First-principles data

According to GGA-PBEsol, Mg2NiO3 in P-3m1, #164 has a lattice constant a of 2.979 Å, a lattice constant c of 7.155 Å, a density of 4.690 g/cm³ and a mean distance to the nearest neighbour of 2.089 Å.
According to r²SCAN, monoclinic Sc2O3 has a highest phonon frequency of 738 cm-1, a highest longitudinal phonon frequency at gamma of 738 cm-1, a mean phonon frequency of 370 cm-1, a Debye temperature of the mean phonon frequency of 710 K, a widest phonon gap of 0 cm-1 and a zero point energy of 68.9 meV/atom.
At the r²SCAN level, SrNb2O4 in Pbcm, #57 (spin-unpolarized) shows an energy of formation of -2.9 eV per atom.
At the r²SCAN level, MoF3 in R-3c, #167 shows an energy of formation of -2.6 eV per atom.
According to r2SCAN+U, MnFeSiO4 in Pnma, #62 (temperature: 300 K) has a cubic forces at classical thermal displacements percent of harmonic of 14, a four phonon percent of heat carrying phonons scattering of 10 and a tunnelling percent of conductivity of 14.
According to HSE, the PdAu2In(100) surface in I-4m2, #119 (10.3 Å thick film) has a theoretical band gap of 0.0 eV.
According to r2SCAN with HSE06 band edges, a Ga vacancy (VGa) in Ba2MgGa2P4 in C2/m, #12 (at the allowed chemical potentials that minimize its formation energy) (remark: further charges may be stable) has a formation energy with Fermi level in mid gap of 0.94 eV.
According to r²SCAN, La4Cu2O in I4/mmm, #139 has a density of 6.49 g/cm³, an energy above competing phases of 45 meV/atom, a cohesive energy of 4.69 eV/atom and a states at Fermi level of 0.88 per eV per atom.
At the r²SCAN level, Zr2RuIn in P2/m, #10 shows a field gradient Vzz (Zr) of 1.07 ×10²¹ V/m², a field gradient's asymmetry (Zr) of 0.77, a quadrupole coupling size (Zr) of 4.56 MHz, a highest NQR line (Zr) of 1.25 MHz, a field gradient Vzz (Ru) of 6.98 ×10²¹ V/m² and a field gradient's asymmetry (Ru) of 0.27.
According to HSE, n-type conduction in HoCuPb in P6_3mc, #186 has a highest power factor over relaxation time (300 K) of 1.5 ×10¹⁰ W/(m K² s), a highest power factor over relaxation time (600 K) of 6.0 ×10¹⁰ W/(m K² s) and a highest power factor over relaxation time (900 K) of 12 ×10¹⁰ W/(m K² s).
At the r²SCAN level, Cu5AgAl2 in Pbam, #55 shows a field gradient Vzz (Ag) of -3.78 ×10²¹ V/m², a field gradient's asymmetry (Ag) of 0.22, a field gradient Vzz (Al) of -0.09 ×10²¹ V/m², a field gradient's asymmetry (Al) of 0.55, a quadrupole coupling size (Al) of 0.325 MHz and a highest NQR line (Al) of 0.093 MHz.
At the r2SCAN+rVV10 level, Rb3ErY2Se6 in C2/m, #12 shows an energy of formation of -2.0 eV per atom.
At the r²SCAN level, recoil-free γ-ray resonance absorption by iridium-193 in Hf2CrIr in Fm-3m, #225 shows an isomer shift against Ir metal (Ir) of 1.59 mm/s and a quadrupole splitting (Ir) of 0.00 mm/s.
At the r²SCAN level, V7W2Ge in Cmmm, #65 shows a density of 9.53 g/cm³, a cohesive energy of 5.39 eV/atom and a states at Fermi level of 0.842 per eV per atom.
At the HSE level, C9H12N4S2 in Fdd2, #43 shows a theoretical least direct gap of 4.23 eV and a theoretical band gap with spin-orbit coupling of 4.18 eV.
At the r2SCAN+rVV10 level, Rb3Bi2ScS6 in C2/m, #12 shows a distance to the next valence band of 0.36 eV.
At the r²SCAN level, ZrFe6Al6 in Immm, #71 shows a net moment of 0.9 μB per atom.
According to r²SCAN, recoil-free γ-ray resonance absorption by tin-119 in NiPdAuSn in F-43m, #216 has an isomer shift against CaSnO3 or SnO2 (Sn) of 1.49 mm/s and a quadrupole splitting (Sn) of 0.00 mm/s.
At the r2SCAN+rVV10 level, Sb4(P2Se6)3 in P21/c shows an elastic constant (C11) of 47.3 GPa, an elastic constant (C12) of 20.2 GPa, an elastic constant (C13) of 14.6 GPa, an elastic constant (C22) of 39.4 GPa, an elastic constant (C23) of 10.5 GPa and an elastic constant (C33) of 31.4 GPa.
At the GGA-PBEsol level, La2Sn2O7 pyrochlore (uniaxial strain ε = +3% along [110]) shows an energy relative to the unstrained cell of 7.764 meV/atom and a uniaxial stress, positive in tension of 6.035 GPa.
According to r²SCAN, MgHg2ZnTe4 in Pmm2, #25 (uniaxial strain ε = -3% along [001]) has a hole mass (harmonic mean over directions) of 0.166 m_e, an energy relative to the unstrained cell of 2.354 meV/atom and a uniaxial stress, positive in tension of -0.727 GPa.
According to r2SCAN+rVV10, C13H17NO4S in P2_1, #4 has a mean Bader charge (C) of 0.12 e, a mean Bader charge (H) of 0.08 e, a mean Bader charge (O) of -1.30 e, a mean Bader charge (N) of -1.44 e and a mean Bader charge (S) of 3.84 e.
At the r2SCAN+rVV10 level, Ba4SbAsO in Cmcm, #63 shows an electrons per atom (filled shells, Ba 5p) of 5.9, a band centre from the valence band top (filled shells, Ba 5p) of -13.26 eV, an electrons per atom (filled shells, Sb 5s) of 1.8, a band centre from the valence band top (filled shells, Sb 5s) of -7.74 eV, an electrons per atom (filled shells, Sb 5p) of 4.9 and a band centre from the valence band top (filled shells, Sb 5p) of -0.94 eV.
According to r2SCAN+U, PrIG (Pr3Fe5O12) has an energy of formation of -2.5 eV per atom.
According to r²SCAN, Mg6CoIn2 in P-62m, #189 has a theoretical band gap of 0.0 eV.
According to GGA-PBEsol, Co3Au3Sn2 in Pm (-2% uniaxial strain along [010]) has a net moment of 0.0 μB per atom.
According to r²SCAN, Ca2Al2SiO7 in P2_1, #4 (remark: signs depend on the cell's orientation) has a piezoelectric strain coefficient (d34) of 2.4 pC/N and a piezoelectric strain coefficient (d36) of 11.7 pC/N.
According to r2SCAN+SOC, Zr2N2Te in Immm, #71 has a r2SCAN gap with the coupling of 0.69 eV.
At the PET-OMat-S (machine-learned potential) level, In4Al2NAs5 in P3m1 (at 3 GPa) shows a volume of 24 Å³ per atom.
According to r²SCAN, BP in R-3m, #166 has an electronic permittivity of 9.30, an ionic permittivity of 0.23, a refractive index of 3.05, a birefringence of 0.103, a reflectance below the gap of 0.256 and an electronic polarisability of 4.11 Å³ per formula unit. In the lab, BP (F-43m) shows a refractive index of 3. In the lab, BP (zincblende, F-43m) shows an electronic permittivity of 8.6.
At the r²SCAN level, Zr2NiAl2 in C2/c shows a states at the Fermi level per eV per atom of its element (Zr 4d) of 1.34, a states at the Fermi level per eV per atom of its element (Ni 3d) of 0.74 and a states at the Fermi level per eV per atom of its element (Al 3p) of 0.31.
At the r2SCAN+SOC level, Cs8HfMo6O24 in C2/m shows a r2SCAN gap with the coupling of 4.49 eV.